Simulation summary

- GaBN2 (P3m1, trigonal): DFT-r2SCAN hole mass (harmonic mean over directions) 0.694 m_e
- AlIn5P5As (P3m1, trigonal): DFT-r2SCAN hole mass (harmonic mean over directions) 0.210 m_e
- Al2AsSb (P-4m2): SCAN hole mass (harmonic mean over directions) 0.212 m_e
- AlB3N4 (Imm2, orthorhombic), at 3 GPa: PBE+D3(BJ) (remark: doubtful) hole mass (harmonic mean over directions) 1.111 m_e
- AuSc2NaO4 (C2/m, monoclinic): WC (remark: doubtful) hole mass (harmonic mean over directions) 0.649 m_e
- ordered Sc0.5Ga0.5N (P3m1, trigonal): DFT-PBE hole mass (harmonic mean over directions) 2.433 m_e
- T2-Al2MgC2, -1.6% biaxial strain in the (11-20) plane: PBE+D3(BJ) (remark: doubtful) hole mass (harmonic mean over directions) 0.627 m_e
- Li8Se3O (Pm-3m, cubic): DFT-PBE (remark: doubtful) hole mass (harmonic mean over directions) 0.888 m_e
- GeBiSbTe4 (R3m, rhombohedral): DFT (LDA) hole mass (harmonic mean over directions) 0.066 m_e, shear modulus (Hill average) 28.77 GPa, Young's modulus (Hill average) 70.43 GPa, elastic constant C11 90.78 GPa, elastic constant C12 19.93 GPa
- c-BN, +1% biaxial strain in the (111) plane: non-SCC DFTB (tight binding) hole mass (harmonic mean over directions) 0.641 m_e, energy relative to the unstrained cell 2.774 meV/atom, mean in-plane stress, positive in tension 6.816 GPa
- zinc-blende ZnSe (F-43m), +1.5% biaxial strain in the (001) plane, other dimensions held: AM05 hole mass (harmonic mean over directions) 0.225 m_e, energy relative to the unstrained cell 3.953 meV/atom, mean in-plane stress, positive in tension 1.755 GPa [expt.: unstrained ZnSe (F-43m): hole mass = 0.6 m_e (density-of-states)]
- Hf2PbBaO6 (P4/mmm, tetragonal): MS2 (remark: doubtful) hole mass (harmonic mean over directions) 1.520 m_e
- MnCuO2 (P-1, triclinic): DFT-PBEsol (remark: doubtful) hole mass (harmonic mean over directions) 2.398 m_e
- ordered Si0.5Ge2.5N4 (Pm, monoclinic), +1.5% biaxial strain in the (010) plane: GLLB-SC (remark: doubtful) hole mass (harmonic mean over directions) 3.002 m_e
- cristobalite-like BPO4, +1.5% biaxial strain in the (001) plane: DFT-r2SCAN (remark: doubtful) hole mass (harmonic mean over directions) 2.833 m_e
- half-Heusler ScNiSb (F-43m), at 10 GPa: DFT-PBEsol (remark: doubtful: the gap is so narrow that the bands may be inverted) hole mass (harmonic mean over directions) 0.380 m_e
- monoclinic LiYO2 (P21/c), +2.4% biaxial strain in the (001) plane, other dimensions held: DFT-PBE (remark: doubtful) hole mass (harmonic mean over directions) 1.521 m_e
- AlInLaScO6 (R3, rhombohedral): DFT (LDA) (remark: doubtful) hole mass (harmonic mean over directions) 2.021 m_e
- CdGeN2 (R-3m, rhombohedral), on the lattice of ZnGeN2: PBE+D3(BJ) hole mass (harmonic mean over directions) 0.552 m_e
- ordered MoS1.5Se0.5, ultrathin sheet, -1.5% uniaxial strain along a shortest lattice vector: SCAN (remark: doubtful) hole mass (harmonic mean over directions) 0.567 m_e
- Al2InPAs2 (I-4m2, tetragonal), +1.5% biaxial strain in the (001) plane: DFT-r2SCAN hole mass (harmonic mean over directions) 0.252 m_e
- ZnBa2O3 (C2/c, monoclinic): DFT-PBE (remark: doubtful) hole mass (harmonic mean over directions) 1.489 m_e
- ZnO (F-43m), at 3 GPa: DFT-PBE hole mass (harmonic mean over directions) 0.391 m_e [expt.: ZnO (P63mc) at ambient pressure: hole mass = 0.59 m_e (overall value)]
- β-Li3Sb, +5.4% shear strain between [001] and [110]: LDA (VWN) hole mass (harmonic mean over directions) 0.284 m_e